[r2SCAN+rVV10 with HSE06 band edges] SnSe(100) [Pnma] with a Na₂S(110) [Fm3̄m] overlayer, lattice match 2: valence offset (film less substrate) = -1.77 eV, conduction offset (film less substrate) = 0.837 eV
[r2SCAN+rVV10 with HSE06 band edges] P3121 Te(10-10) on F-43m AlAs(100): valence offset (film less substrate) = 0.948 eV, conduction offset (film less substrate) = -0.620 eV
[r2SCAN+rVV10 with HSE06 band edges] P21/c Ca3WO6(001) on C2/m AlNbO4(001): valence offset (film less substrate) = 0.514 eV, conduction offset (film less substrate) = 0.0179 eV
[r2SCAN+rVV10 with HSE06 band edges] Pnma YF3(010) on F-43m ZnS(110): valence offset (film less substrate) = -4.23 eV, conduction offset (film less substrate) = 2.68 eV